compound  symmetry  theory  result
K$_2$NaH$_2$Cl  P4/mmm, No. 123  r²SCAN shifted to the HSE06 gap  long-wavelength index of refraction 1.59; high-frequency relative permittivity 2.54; index of refraction at 589 nm 1.62; Δn (long-wavelength limit) 0.025; birefringence at 589 nm 0.028; Abbe number V$_d$ 29
Rb$_3$Y$_2$PuO$_6$  C2/m, No. 12  r²SCAN shifted to the HSE06 gap  long-wavelength index of refraction 1.88; high-frequency relative permittivity 3.55; index of refraction at 589 nm 1.95; Δn (long-wavelength limit) 0.095; birefringence at 589 nm 0.112; direct-transition absorption onset at α = 1 × 10⁴ cm⁻¹ 2.57 eV
AgIn2Te3At  Cm  r²SCAN shifted to the HSE06 gap+SOC  long-wavelength index of refraction 2.87; high-frequency relative permittivity 8.26; index of refraction at 589 nm 3.39; Δn (long-wavelength limit) 0.106; birefringence at 589 nm 0.440; direct-transition absorption onset at α = 1 × 10⁴ cm⁻¹ 1.09 eV
RbIn2UBr6  R3  r²SCAN+U shifted to the HSE06 gap  long-wavelength index of refraction 1.89; high-frequency relative permittivity 3.59; index of refraction at 589 nm 1.98; Δn (long-wavelength limit) 0.019; birefringence at 589 nm 0.023; Abbe number V$_d$ 13
KSbTe$_2$S$_6$  R3, No. 146  r²SCAN+rVV10 shifted to the HSE06 gap  long-wavelength index of refraction 2.94; high-frequency relative permittivity 8.62; index of refraction at 589 nm 3.70; Δn (long-wavelength limit) 0.310; birefringence at 589 nm 0.713; direct-transition absorption onset at α = 1 × 10⁴ cm⁻¹ 1.69 eV
ZnSnF$_4$  P$\bar{1}$, No. 2  r²SCAN shifted to the HSE06 gap  long-wavelength index of refraction 1.77; high-frequency relative permittivity 3.13; index of refraction at 589 nm 1.81; Δn (long-wavelength limit) 0.077; birefringence at 589 nm 0.097; Abbe number V$_d$ 26
Cs$_4$AtCl$_3$  Cmmm, No. 65  r²SCAN+rVV10 shifted to the HSE06 gap  long-wavelength index of refraction 1.65; high-frequency relative permittivity 2.71; index of refraction at 589 nm 1.67; Δn (long-wavelength limit) 0.004; birefringence at 589 nm 0.005; Abbe number V$_d$ 33
Dy1 Ho1 Na2 Te4  P2/m  r²SCAN+rVV10 shifted to the HSE06 gap  long-wavelength index of refraction 2.62; high-frequency relative permittivity 6.88; index of refraction at 589 nm 2.96; Δn (long-wavelength limit) 0.176; birefringence at 589 nm 0.321; direct-transition absorption onset at α = 1 × 10⁴ cm⁻¹ 2.87 eV